* La6CuTe5 (space group No. 12): r2SCAN+rVV10 distance to the convex hull 20 meV/atom, cohesive energy per atom 5.04 eV atom⁻¹, density of states at the Fermi level 0.58 per eV per atom, γ_bare 16.4 mJ/(mol K²), theoretical density 6.45 g/cm3, E_form (SOC) -1.536 eV atom⁻¹
* MnCo2Ga8 (space group No. 65), (110) slab, 12.8 Å thick: PBEsol+DMFT linear specific heat coefficient γ 46.71 mJ/(mol K²)
* ordered GaSb0.25As0.75 (space group No. 215), element: Sb: PBEsol, harmonic, at constant volume vibrational heat capacity at 298 K from PBEsol harmonic phonon calculations 46.8 J/(mol K)
* LaCoHf2N4 (space group No. 63): r2SCAN distance to the convex hull 41 meV/atom, cohesive energy per atom 6.58 eV atom⁻¹, density of states at the Fermi level 0.23 per eV per atom, γ_bare 4.32 mJ/(mol K²), theoretical density 10.07 g/cm3, E_form (SOC) -1.509 eV atom⁻¹
* RbTl2MnS4 (space group I-42m): r2SCAN+rVV10 distance to the convex hull 96 meV/atom, cohesive energy per atom 3.34 eV atom⁻¹, density of states at the Fermi level 0.18 per eV per atom, γ_bare 3.44 mJ/(mol K²), theoretical density 5.49 g/cm3, E_form (SOC) -0.652 eV atom⁻¹
* Ca2BiF (space group P21/c): r2SCAN+rVV10 C_v(50 K) 34.0 J/(mol K), C_v(100 K) 62.4 J/(mol K), C_v(200 K) 85.6 J/(mol K), C_v(298 K) 92.8 J/(mol K), C_v(600 K) 98.0 J/(mol K), C_v(1000 K) 99.2 J/(mol K)
* D022-type Ni3Al: PBEsol+DMFT linear specific heat coefficient γ 16.252 mJ/(mol K²); vs measured: Ni3Al (Pm-3m): Sommerfeld coefficient 35.732 mJ/(mol K²)
* La8CoRh2Au (space group No. 10): r2SCAN distance to the convex hull 84 meV/atom, cohesive energy per atom 4.61 eV atom⁻¹, density of states at the Fermi level 0.78 per eV per atom, γ_bare 22.0 mJ/(mol K²), theoretical density 6.87 g/cm3, E_form (SOC) -0.411 eV atom⁻¹
* Pd (space group Fm-3m): PBEsol+DMFT linear specific heat coefficient γ 6.721 mJ/(mol K²); vs measured: Sommerfeld coefficient 9.57 mJ/(mol K²)
* LuZn11 (space group No. 221), temperature: melting, phases: both: ab initio molecular dynamics (r2SCAN, at a learned potential's melting point) AIMD enthalpy change on melting 164 kJ/mol, volume change on melting 6.0 %, DFT-MD liquid density ρ_L at the computed T_m 7.18 g/cm3, atom-averaged self-diffusivity of the melt at the predicted melting point from first-principles molecular dynamics 1.5 10⁻⁵ cm²/s, N(E_F) of the liquid at the calculated T_m (AIMD) 0.31 per eV and atom, AIMD crystal volume at the calculated melting temperature 16.25 Å3/atom
* BaVO3 (space group P1): r2SCAN+U vibrational entropy S_vib at T = 50 K 8.5 J/(mol K), vibrational entropy S_vib at T = 100 K 29.5 J/(mol K), vibrational entropy S_vib at T = 200 K 73.0 J/(mol K), vibrational entropy S_vib at T = 298 K 109.5 J/(mol K), vibrational entropy S_vib at T = 600 K 186.5 J/(mol K), vibrational entropy S_vib at T = 1000 K 248.0 J/(mol K)
* melt-quenched amorphous Si0.77N0.11H0.12 (ρ = 2.346 g/cm³): r2SCAN+rVV10 (remark: a learned potential made the glass) vibrational entropy at 300 K 2.06 k_B per atom, E_ZPE 86.0 meV/atom